| formula | space group | functional | result |
|---|---|---|---|
| sodium gadolinium tungstate | I4̄, #82 | r²SCAN+U+rVV10 | unit cell volume 304.3 Å³; number of atoms in the cell 24; volume per atom 12.68 Å³ |
| copper indium sulfide | P3m1, #156 | PBE+D3 | unit cell volume 85.46 Å³; number of atoms in the cell 4 |
| ordered InP₀.₅Sb₀.₅ | P4̄m2, #115 | GGA-PBEsol | unit cell volume 119.2 Å³; number of atoms in the cell 4 |
| aluminum telluride | I4₁md, #109 | r²SCAN | unit cell volume (20 atoms) 716.7 Å³ |
| Ti6N5 | C2/m | GGA-PBEsol | unit cell volume 222.6 Å³; number of formula units Z 2 |
| La₄BaO₆ | Cmcm, #63 | r²SCAN | unit cell volume 788.5 Å³; number of formula units Z 4; volume per atom 17.92 Å³ |
| Mn₄ScP₂ | P4₂/mnm, #136 | r²SCAN | unit cell volume 189.4 Å³; number of formula units Z 2 |
| Zn₄CsP₃ | P4/mmm, #123 | r²SCAN | unit cell volume 171.6 Å³; number of atoms in the cell 8 |